Calculated properties

formula  symmetry  method  harmonic volumetric phonon heat capacity ρc_v at 298 K calculated with r²SCAN+U [MJ/(m³·K)]
Li7Cr2O6F3  C2/m  derived from harmonic phonons (r2SCAN+U, with PBEsol+U's Born charges)  3.78
LiNi2CrO4  Fmmm  derived from harmonic phonons (r2SCAN+U, with PBEsol+U's Born charges)  3.57